{"compound": "monoclinic BaAgScSe3 (barium silver scandium selenide)", "space_group": "P21/m", "system": "Sc vacancy", "method": "HSE06 hybrid DFT", "remark": "further charges may be stable", "(2−/3−) defect level above the top of the valence band [eV]": 0.71, "(2−/3−) defect level below the bottom of the conduction band [eV]": 0.70}
{"compound": "monoclinic MgZn2(AsO4)2", "space_group": "P21/c", "system": "As vacancy", "method": "DD-RSH-CAM", "remark": "further charges may be stable", "(2−/3−) defect level above the top of the valence band [eV]": 5.73, "(2−/3−) defect level below the bottom of the conduction band [eV]": 1.67, "(3−/5−) defect level above the top of the valence band [eV]": 6.44, "(3−/5−) defect level below the bottom of the conduction band [eV]": 0.96}
{"compound": "hexagonal boron nitride", "system": "B vacancy neighboring Be on the B site", "method": "PBE0", "remark": "Be_B–v_B(0) can rearrange into a lower defect; Be_B–v_B(0) has rearranged away from the named sites; Be_B–v_B can rearrange into a lower defect", "(0/1−) defect level above the top of the valence band [eV]": 2.22}
{"compound": "HfO2", "space_group": "Pca21", "system": "Mg on Hf's site next to Sr on Hf's site", "method": "HSE06 hybrid DFT", "remark": "the host may rearrange around Mg_Hf–Sr_Hf(0); the host may rearrange around Mg_Hf–Sr_Hf(-2)", "(0/2−) defect level above the top of the valence band [eV]": 1.45, "(0/2−) defect level below the bottom of the conduction band [eV]": 4.63}
{"compound": "monoclinic Hg2Ge2AsP3", "space_group": "C2", "system": "C on the As site", "method": "r²SCAN with HSE06 band edges", "(0/1−) defect level above the top of the valence band [eV]": 0.01, "(0/1−) defect level below the bottom of the conduction band [eV]": 0.48}
{"compound": "orthorhombic La3AlO6 (lanthanum aluminum oxide)", "space_group": "Cmc21", "system": "O vacancy, on the 8b lattice site at 0.16, 0.01, 0.27", "method": "DD-RSH-CAM", "(1−/2−) defect level above the top of the valence band [eV]": 6.52, "(1−/2−) defect level below the bottom of the conduction band [eV]": 0.64}
{"compound": "tetragonal In2GeSe", "space_group": "I-42d", "system": "Ge vacancy", "method": "r²SCAN+rVV10 with HSE06 band edges", "remark": "further charges may be stable", "(2+/0) defect level above the top of the valence band [eV]": 0.36, "(2+/0) defect level below the bottom of the conduction band [eV]": 0.13}
{"compound": "Cu2InGaO4", "space_group": "P-3m1", "system": "N on O's site, site 2d at 1/3 2/3 0.42", "method": "r²SCAN with HSE06 band edges", "remark": "further charges may be stable", "(0/1−) defect level above the top of the valence band [eV]": 0.62, "(0/1−) defect level below the bottom of the conduction band [eV]": 1.24}